DFT results

Y5Si3C (P63/mcm)
functional: DFT-PBE
cell volume (Z = 2): 397.9 Å³

ThUB8 (Cmmm)
functional: DFT-PBE
unit cell volume (40 atoms): 414.0 Å³

MgCd2Zn3Se6 (Pmm2)
functional: PET-OMAD-S+D3(BJ) (machine-learned potential)
unit-cell volume (12 atoms): 288.3 Å³
volume per atom: 24.02 Å³

InHBrI (P3m1)
functional: r²SCAN+D3(BJ)
unit-cell volume: 371.3 Å³
number of atoms in the cell: 16

CdZn4S4Se (R3m)
functional: Stillinger-Weber (force field)
volume of the unit cell (hexagonal axes): 641.6 Å³
number of formula units Z: 3

La2S2HF (P-6m2)
functional: DFT-r2SCAN
conventional cell volume: 113.8 Å³
number of atoms in the cell: 6

ZnSnN2 (P-4m2)
functional: PET-OMAD-S (machine-learned potential)
unit cell volume (4 atoms): 53.55 Å³
volume per atom: 13.39 Å³

HfZrTi4N6 (C2)
functional: MACE-MPA-0 (machine-learned potential)
conventional cell volume (Z = 2): 251.3 Å³

SO3Cl2 (P21)
functional: rev-vdW-DF2
volume of the conventional unit cell: 244.2 Å³
number of formula units Z: 2

Ag4Al3 (R-3m)
functional: DFT-r2SCAN
unit cell volume (hexagonal axes): 350.0 Å³
number of formula units Z: 3

AgMnTeO6 (P-31c)
functional: DFT-r2SCAN
unit cell volume: 211.1 Å³
number of atoms in the cell: 18

SnSi2C3 (Imm2)
functional: DFT-PBEsol
conventional cell volume (Z = 2): 143.3 Å³